First-principles data

According to DFT (r2SCAN), FeNi3 (No. 59) has a bulk elastic modulus of 210 GPa.
According to HSEsol, a sheet of Na2HfI6 has an ionization potential (IP) of 7.21 eV.
At the DFT (r2SCAN) level, a neutral Ta vacancy defect in Ta4NbC4 (No. 87) (Ta-rich limit) shows an unrelaxed defect formation energy of 5.04 eV.
According to DFT (r2SCAN), LiTaSe3 (R3c) (remark: doubtful: the cells may differ in a second way, such as a distortion that only some of them made, so their differences needn't come from the stated change) has a lowest zone-center optical phonon frequency (negative if imaginary) of 59.34 cm-1 and a mean high-frequency relative permittivity of 14.18.
According to DFT (r2SCAN), Co3Si (P63/mmc) has a shear elastic modulus of 78 GPa and a Young's modulus of 209 GPa.
At the DFT-PBEsol level, Na3LiZn2Ge2Se8 (No. 1) shows a bulk elastic modulus of 29 GPa.
According to r2SCAN+U, NaInWF6 (No. 163) has a ΔE_hull of 131 meV per atom and a theoretical density of 4.41 g/cm3.
According to DFT (r2SCAN), Rb2CdGeS4 (No. 82) (same cell size and shape as K2CdGeS4) has a lowest zone-center optical phonon frequency (negative if imaginary) of 44.59 cm-1, a mean high-frequency relative permittivity of 4.271, an orientationally averaged refractive index in the long-wavelength limit of 2.067 and a linear birefringence (e-ray index minus o-ray index) of -0.105.
According to r2SCAN+rVV10, hexagonal Sc2O2S(0001) covered by trigonal AlPO4(0001) has a minimum distance across the interface d_min of 1.73 Å.
According to DFT (r2SCAN), orthorhombic LuFeO3 (Pnma) has a mean Fe spin moment together with the spin it induces in its surroundings of 4.73 Bohr magnetons.
According to r2SCAN+rVV10, Na3Pm3HfS8 (R-3m) has a volume of 24.4 Å3/atom.
At the DFT (r2SCAN) level, HfNiPtCu (No. 119) (remark: metallic, and in good metals electrons carry most of the heat) shows a K/G of 2.70, a longitudinal sound velocity of 4.54 km s⁻¹, a shear-wave speed c_s of 2.26 km s⁻¹, a Debye velocity of 2.54 km s⁻¹, a Debye temperature of 311 K and a theoretical minimum κ_L of 0.86 W m⁻¹ K⁻¹.
At the DFT (r2SCAN) level, cubic HfW2O8 shows an electric field gradient (EFG) V_zz at hafnium nuclei of 6.57 ×10²¹ V/m², a η of the EFG at Hf of 0.00, a Hf quadrupolar coupling magnitude of 536 MHz and a highest ν_NQR(Hf) of 115 MHz.
At the DFT (r2SCAN) level, La2ScCrSe6 (No. 14) shows a magnetisation μ_0M of 0.14 T.
According to DFT-PBEsol, Y2Pt4PbGe (No. 164) (1/1 superlattice) has an E_form of -0.86 eV atom⁻¹.
At the DFT (r2SCAN) level, ScVO4 (No. 63) shows a c_V(298 K) of 0.679 J/g·K.
At the DFT (r2SCAN) level, GaAlBAs3 (No. 8) (remark: doubtful) shows an average electron effective mass of 0.27 mₑ.
According to DFT (r2SCAN), Sr2CaZn6 (No. 191) has a shear elastic modulus of 16.1 GPa, a Young's modulus of 42.5 GPa, a Poisson's ratio of 0.32, a theoretical density of 4.67 g/cm3, a bulk modulus under hydrostatic loading of 37.4 GPa and a Ranganathan–Ostoja-Starzewski anisotropy index of 0.59.
At the DFT (r2SCAN) level, the (001) surface of Ba5(BO3)3(CN) (C2221) shows a surface formation energy of 0.65 J/m^2.
At the DFT (r2SCAN) level, C15 CaIr2 (No. 227) shows a Curie point temperature of 101 K, a T_MF of 120 K, a Curie-Weiss temperature θ_CW of 120 K and a spin-wave bandwidth of 382 meV.
At the DFT (r2SCAN) level, AlTa(PO4)2(SO4) (No. 9) (remark: signs depend on the cell's orientation) shows a second-harmonic generation coefficient d33 of -2.06 pm/V, a second-harmonic generation coefficient d11 of 1.52 pm/V, a second-harmonic generation coefficient d31 of 1.33 pm/V, a second-harmonic generation coefficient d12 of -1.15 pm/V, a second-harmonic generation coefficient d32 of 0.80 pm/V and a second-harmonic generation coefficient d13 of -0.55 pm/V.
According to PET-OMAD-S (machine-learned potential), Y2RuSi2 (No. 127) has a lowest zone-center optical phonon frequency (negative if imaginary) of 10.46 cm-1.
At the r2SCAN+rVV10 level, wurtz-stannite Cu2HgSiS4(110) covered by rhombohedral Bi(0001) shows a minimum distance across the interface d_min of 2.87 Å and an interfacial dipole of -0.816 eV.
At the DFT (r2SCAN) level, Ga substituting for Zn in ZnTe (F-43m) (3.7% Ga) (remark: doubtful) shows a total magnetic moment per cell of 0.250 Bohr magnetons and a max. atomic spin moment m_s of 0.059 Bohr magnetons.